Simulation summary

formula  space group  functional  result
PaSe2I2  C2/m, #12  r²SCAN+rVV10  nearest-neighbour Se–Se distance 2.35 Å; Pa–Se nearest-neighbor distance 2.90 Å; Pa–I nearest-neighbor distance 3.13 Å
BaIrSi2  C2221  r2SCAN meta-GGA  Ir–Si nearest-neighbor distance 2.34 Å; Ba–Si nearest-neighbor distance 3.29 Å
PtAg2Au4  C2/m, #12  r2SCAN meta-GGA  Pt–Au nearest-neighbor distance 2.75 Å; nearest-neighbour Ag–Ag distance 2.81 Å
TiGeSe3  Pnma, #62  r²SCAN+rVV10  Ge–Se nearest-neighbor distance 2.52 Å; Ti–Se nearest-neighbor distance 2.53 Å
Sr4Au5Ge2  P2/m, #10  r2SCAN meta-GGA  nearest-neighbour Ge–Ge distance 2.43 Å; Au–Ge nearest-neighbor distance 2.61 Å; nearest-neighbour Au–Au distance 2.83 Å; Sr–Au nearest-neighbor distance 3.17 Å
Ba8Ir2Au  C2/m  r2SCAN meta-GGA  Ba–Ir nearest-neighbor distance 2.88 Å; Ba–Au nearest-neighbor distance 3.23 Å
Np2O2S  P-3m1, #164  r2SCAN meta-GGA  Np–O nearest-neighbor distance 2.36 Å; Np–S nearest-neighbor distance 2.96 Å
SrInBi  Pnma, #62  r²SCAN+rVV10  nearest-neighbour In–In distance 2.86 Å; In–Bi nearest-neighbor distance 2.96 Å; Sr–Bi nearest-neighbor distance 3.39 Å